S (#148)
functional: r2SCAN+D4
elastic shear modulus: 8 GPa
modulus of elasticity in tension: 20 GPa
expt.: S (Fddd): Young's modulus = 19.5 GPa; S (amorphous, glassy): shear modulus = 2.1 GPa (273 K)

La9Co2Bi9 (#139)
functional: DFT-r2SCAN
cell volume per atom: 34 Å^3/atom